According to PBEsol on HSE06 bands with spin–orbit coupling, InAlN2 [R-3m] (at p = 10 GPa) has an orientation-averaged electron mobility at room temperature of 639.5 cm²/(V s), an ab-plane electron mobility μe at room temperature of 597.6 cm²/(V s), a c-axis electron mobility at room temperature of 723.2 cm²/(V s), an isotropically averaged hole mobility (T = 300 K) of 87.31 cm²/(V s), a μh,ab (300 K) of 62.16 cm²/(V s) and a hole mobility along the c axis at room temperature of 137.6 cm²/(V s).
At the PBEsol level, YMn2O6 [P-31m] shows a formation energy from the elements of -2.2 eV per atom.